{"compound": "LiCoFe4O8", "space_group": "R3m", "method": "r2SCAN+U", "cell volume V (hexagonal axes) [Å³]": 440.6, "number of formula units Z": 3, "volume per atom [Å³]": 10.49}